| Crystal | Space group | Case | Method | Remark | Result |
|---|---|---|---|---|---|
| Sn$_4$PSe$_3$ | P2/c | - | r²SCAN+rVV10 | - | plasma frequency 4.21 eV; rms Fermi velocity 7.38 ×10⁵ m/s; resistivity times mean free path 21.7 ×10⁻¹⁶ Ω m²; lowest plasma frequency 4.03 eV; highest plasma frequency 4.35 eV; resistivity times mean free path along best axis 20.5 ×10⁻¹⁶ Ω m² |
| Mo$_3$Si (100)/SiO$_2$ (001) (P4$_1$2$_1$2) interface | - | - | r²SCAN+rVV10 with HSE06 band edges | this method failed a lab check: a barrier's change between two metals on one substrate | electron barrier 2.76 eV; hole barrier 4.79 eV |
| NaTlFe$_2$Se$_4$ | C2 | - | DFT (PBEsol) | - | net moment 0.00 μB/atom |
| ScInAlGaN$_4$ | Cm | - | vdW-DF2 | - | volume 11.5 Å³/atom |
| Pt(111) on CaCO3(10−14) (calcite structure) | - | - | r²SCAN+rVV10 | this method failed a lab check: a work of adhesion's change between two substrates | work of separation 0.73 J/m²; work of adhesion (at most twice the metal's surface energy) 0.73 J/m²; contact angle 131 degrees |
| TaAl | Cmmm | - | DFT (r2SCAN) | - | lattice constant a 3.784 Å; lattice constant b 4.168 Å; lattice constant c 4.195 Å; density 10.44 g/cm³; mean distance to the nearest neighbour 2.815 Å |
| LiY$_2$TlO | P4/mmm | - | DFT (r2SCAN) | without scattering by electrons; metallic, and in good metals electrons carry most of the heat; the lattice part leaves out scattering by electrons, so may be too high | lattice thermal conductivity along a at 300 K by the Boltzmann equation in r2SCAN 7.21 W/(m K); lattice thermal conductivity along b at 300 K by the Boltzmann equation in r2SCAN 7.21 W/(m K); lattice thermal conductivity along c at 300 K by the Boltzmann equation in r2SCAN 4.28 W/(m K); mean lattice thermal conductivity with one isotope of each element at 300 K by the Boltzmann equation in r2SCAN 6.26 W/(m K); lattice thermal conductivity in its best direction at 300 K by the Boltzmann equation in r2SCAN 7.21 W/(m K) |
| Sr$_2$SeO$_5$ | I4mm | - | DFT (r2SCAN) | - | electron Frohlich coupling 4.00; electron polaron binding 156 meV; electron polaron mass 1.6 m_e; hole Frohlich coupling 8.14; mean longitudinal polar phonon 37 meV |
| WPd$_3$Cu$_2$ | P4/mmm | - | hybrid DFT (HSE06) | doubtful: it includes the strain energy of another functional's geometry | energy of formation -0.11 eV/atom |
| Li2MnBr4 | Cmmm | - | r²SCAN+U | - | elastic constant (C11) 36.9 GPa; elastic constant (C12) 14.5 GPa; elastic constant (C13) 9.0 GPa; elastic constant (C22) 36.3 GPa; elastic constant (C23) 15.1 GPa; elastic constant (C33) 53.8 GPa |
| CuZr/a-HfO$_2$ interface | - | - | DFT (r2SCAN) | a learned potential made the glass; this method failed a lab check: effective work function on HfO₂ | effective work function 3.563 eV |
| monoclinic aluminum niobate | - | point defect Si$_{Al}$ | hybrid DFT (HSE06) | further charges may be stable | transition level above valence band (+1/0) 4.06 eV; transition level below conduction band (+1/0) 0.61 eV |
| Y6GeAs2Te3 | C2/m | - | r²SCAN+rVV10 | - | width of hyperbolic range 0.18 eV; mean interband ε2 from 800 to 2500 nm 1.1 |
| NaBe$_2$In$_3$F$_8$ | P$\bar{3}$m1 | - | DFT (r2SCAN) | - | volume 15.0 Å³/atom |
| CuF3 | Im-3 | - | DFT (r2SCAN) | - | mean phonon frequency (Cu) 286 cm-1; mean phonon frequency (F) 313 cm-1 |
| Ag$_2$CdGeTe$_3$Se | Cm | point defect H$_{i}$, optimal growth conditions for forming the defect | r²SCAN+rVV10 with HSE06 band edges | further charges may be stable | formation energy with Fermi level in mid gap 1.48 eV |